Computed values

| formula | space group | case | theory | remark | result |
|---|---|---|---|---|---|
| Fe4Co8GaGe3 | #166 | - | DFT-r2SCAN | - | iron 3d density of states at the Fermi energy per eV per iron atom 0.061; cobalt 3d density of states at the Fermi energy per eV per cobalt atom 0.12; gallium 4s density of states at the Fermi energy per eV per gallium atom 0.032; gallium 4p density of states at the Fermi energy per eV per gallium atom 0.19; germanium 4s density of states at the Fermi energy per eV per germanium atom 0.032; germanium 4p density of states at the Fermi energy per eV per germanium atom 0.20 |
| 2H-NaTaS2 | - | - | DFT-r2SCAN | - | magnetization M 0.00 Bohr magnetons per atom |
| Y3Si6N11 | P4bm | - | an optimally tuned hybrid (PBE-based) | - | tuned short-range exact-exchange admixture 26.1 %; spatial spread of the Wannier orbital on which the hybrid functional is tuned 1.38 Å² |
| La2ZnO4 | #12 | free holes | r2SCAN + spin-orbit coupling | - | Seebeck coefficient α for a doping density of 1e+18/cm³ at 900 K 843 μV K⁻¹; Seebeck coefficient α for a doping density of 1e+19/cm³ at 900 K 645 μV K⁻¹; Seebeck coefficient α for a doping density of 1e+20/cm³ at 900 K 447 μV K⁻¹; Seebeck coefficient α for a doping density of 1e+21/cm³ at 900 K 250 μV K⁻¹ |
| Ta4RuCo7 | #10 | +1.2% (001) biaxial strain | SevenNet-0 (machine-learned potential) | - | E_strained − E_unstrained 2.136 meV/atom; average of the two in-plane principal stresses (tension taken as positive) 2.141 GPa |
| eulytine-type Bi4Ge3O12 (110)/cubic CdSe (110) junction | - | - | r2SCAN+rVV10 | - | d_min (film–substrate) 2.20 Å |
| Cs3KPu2Br9 | #2 | - | r2SCAN+U | - | V/N 42.1 Å³/atom |
| InGa5Sb6 | #146 | (0001) in-plane biaxial strain of +2%, no out-of-plane cell relaxation | DFT (LDA) | - | E_strained − E_unstrained 9.114 meV/atom; average of the two in-plane principal stresses (tension taken as positive) 2.429 GPa |
| BaSr2O3 | P-3m1 | interstitial O, in the growth that favours it most | r2SCAN with HSE06 band edges | further charges may be stable | formation energy (E_F = E_g/2) 1.24 eV |
| KCrP2Se3S4 | #5 | - | DFT-HSE06 | - | computed energy gap 2.69 eV |
| LiAg5Cl8 | #82 | - | DFT-r2SCAN | - | real permittivity ε′ at 633 nm 1.6; absorptive part ε_2 of the complex permittivity for 633 nm light 1.1 |
| In2TeS | #160 | free-standing 2D crystal, 2 layers thick | rVV10 | - | cleavage energy E_cl 0.35 J m⁻² |
| C10H8Br2Cl2N2Pd | P-1 | at 2 GPa | r2SCAN+D3(BJ) | - | longest H bond length in the first coordination shell 1.081 Å; relative volume variation -13.20 % |
| BaMg2Ga2N4 | #8 | calculated at 600 K | DFT-r2SCAN | - | lattice thermal conductivity along the a axis 3.6 W/mK; lattice contribution to the b-axis thermal conductivity 5.5 W/mK; lattice thermal conductivity along the c axis 3.2 W/mK |
| TiTa4S10 | #160 | - | r2SCAN+rVV10 | - | charge-current spin polarization P_j 20 % |
| CdGa4P4Se | #160 | -0.5% uniaxial deformation along [0001] | DFT-PBEsol | - | minimum optical phonon frequency ω_min at the Γ point (imaginary modes negative) 34.90 cm⁻¹ |
| LaPdAu4 | #216 | - | DFT-r2SCAN | - | L* value 78; a* (CIELAB colour) 2; b* coordinate in CIELAB colour space 1; C* value in CIELAB color space 2 |
| ZnAt2 | #137 | - | DFT (LDA) | - | CBM effective mass 0.12 mₑ |
| (1 1 0) HgCdTe2 surface | #33 | - | r2SCAN+rVV10 | - | surface energy γ 0.27 J m⁻² |
| Fm-3m PbF2(111) on F-43m GaAs(111)B, fit 2 | - | - | r2SCAN+rVV10 | - | work of separation 0.463 J m⁻²; d_min (film–substrate) 1.91 Å; interfacial dipole energy -0.658 eV |
| (10-13) Ti3NbMn6Al2 surface | #156 | - | DFT-r2SCAN | - | surface energy γ 2.16 J m⁻² |
| Sr3Mg7Ga4 | Immm | - | DFT-r2SCAN | - | electrical resistivity of a square nanowire 8 nm wide at 300 K (r2SCAN) 48.7 micro-ohm cm |
| Y4IrTe2S | #10 | - | r2SCAN+rVV10 | - | reflectance at 450 nm 35 %; reflectance at 550 nm 31 %; reflectance at 633 nm 26 %; reflectance at 650 nm 25 % |
| Ag(111) on ScPO4(100) (zircon structure) | - | - | r2SCAN+rVV10 with HSE06 band edges | - | barrier height Φ_Bn 1.98 eV |
| Sr2SnSb2 | #127 | neutral Sn-site vacancy, 30-site supercell, all Δμ = 0 relative to the elemental phases | DFT-PBEsol | doubtful | E_f 0.34 eV |
| Na2CoH5 | #123 | - | DFT-r2SCAN | - | computed energy gap 1.02 eV |
| TaPd6Sn | #123 | - | MACE-MPA-0 (machine-learned potential) | - | V/N 16.1 Å³/atom |
| diopside (CaMgSi2O6) | C2/c | (11-1) surface | DFT-r2SCAN | - | surface energy γ 1.22 J m⁻² |
| LaMg2Pd4Al | #166 | - | DFT-r2SCAN | - | lanthanum 5d density of states at the Fermi energy per eV per lanthanum atom 0.93; lanthanum 4f density of states at the Fermi energy per eV per lanthanum atom 0.10; palladium 4d density of states at the Fermi energy per eV per palladium atom 0.15; aluminum 3p density of states at the Fermi energy per eV per aluminum atom 0.55 |
| AuGaS2 | #9 | - | DFT-r2SCAN | signs depend on the cell's orientation | optical-phonon contribution to the Pockels tensor element r13 1.00 pm/V; optical-phonon contribution to the Pockels tensor element r23 -0.30 pm/V; optical-phonon contribution to the Pockels tensor element r42 -0.17 pm/V; optical-phonon contribution to the Pockels tensor element r51 0.07 pm/V; optical-phonon contribution to the Pockels tensor element r21 -0.97 pm/V; optical-phonon contribution to the Pockels tensor element r53 -0.76 pm/V |
| C28H28CoN2O12 | P-1 | - | r2SCAN+rVV10 | - | mean Bader charge on nitrogen atoms -1.35 e; mean Bader charge on hydrogen atoms 0.26 e; mean Bader charge on cobalt atoms 1.45 e; mean Bader charge on carbon atoms 0.33 e; mean Bader charge on oxygen atoms -1.26 e |
| RhPd | #166 | - | DFT-r2SCAN | - | unscreened free-electron (Drude) plasma energy 6.80 eV; smallest principal Drude plasma energy ħω_p 6.16 eV; lowest volume plasmon energy E_p 8.37 eV; localised surface plasmon Q factor (−ε_1/ε_2) for 633 nm light 1.1; opaque-surface solar absorptance α_sol 18 %; visible transmittance T_vis at a film thickness of 10 nm 14 % |